Computed values

compound  symmetry  theory  result
Sr7CaCoFe7O24  R3m  HSE06 hybrid DFT  sizes of the largest moments within atomic spheres (Fe) 3.52 μB; sizes of the largest moments within atomic spheres (Co) 1.78 μB
cubic CuRh5S8  No. 216  HSE06 hybrid DFT  sizes of the largest moments within atomic spheres (Rh) 1.05 μB